Calculated properties

Na3 Np2 Pa1 Se6 [C2/m] was studied in r2SCAN+rVV10, where its number of 4p electrons per selenium atom in filled states equals 4.7 and its E_F-referenced center of mass of the occupied Se 4p partial DOS equals -3.93 eV.

Hf2 Pd1 Zn1 [P4/mmm] was studied in DFT (r2SCAN), where its number of 5d electrons per hafnium atom in filled states equals 3.2, its E_F-referenced center of mass of the occupied Hf 5d partial DOS equals -2.41 eV, its number of 4d electrons per palladium atom in filled states equals 9.1, its E_F-referenced center of mass of the occupied Pd 4d partial DOS equals -4.13 eV, its number of 3d electrons per zinc atom in filled states equals 9.9 and its E_F-referenced center of mass of the occupied Zn 3d partial DOS equals -7.60 eV.